chalcopyrite In0.5Al0.5As in I-42d was studied in r²SCAN+rVV10, where its vibrational entropy at 50 K equals 8.2 J/(mol K), its vibrational entropy at 100 K equals 22.6 J/(mol K), its vibrational entropy at 200 K equals 47.2 J/(mol K), its vibrational entropy at 298 K equals 64.6 J/(mol K), its vibrational entropy at 600 K equals 97.8 J/(mol K) and its vibrational entropy at 1000 K equals 123.0 J/(mol K).
CuIn2AsTe2 in I-4m2 was studied in r²SCAN+rVV10, where its vibrational entropy at 50 K equals 43.2 J/(mol K), its vibrational entropy at 100 K equals 104.4 J/(mol K), its vibrational entropy at 200 K equals 192.6 J/(mol K), its vibrational entropy at 298 K equals 249.0 J/(mol K), its vibrational entropy at 600 K equals 351.0 J/(mol K) and its vibrational entropy at 1000 K equals 427.2 J/(mol K).
Within DFT-r2SCAN, CdAlIO6 in P-31c is found to have a vibrational entropy at 50 K of 9.9 J/(mol K), a vibrational entropy at 100 K of 36.0 J/(mol K), a vibrational entropy at 200 K of 94.5 J/(mol K), a vibrational entropy at 298 K of 150.3 J/(mol K), a vibrational entropy at 600 K of 278.1 J/(mol K) and a vibrational entropy at 1000 K of 386.1 J/(mol K).
Within DFT-r2SCAN, Sc3IrO6 in R-3 is found to have a vibrational entropy at 50 K of 7 J/(mol K), a vibrational entropy at 100 K of 33 J/(mol K), a vibrational entropy at 200 K of 104 J/(mol K), a vibrational entropy at 298 K of 171 J/(mol K), a vibrational entropy at 600 K of 320 J/(mol K) and a vibrational entropy at 1000 K of 441 J/(mol K).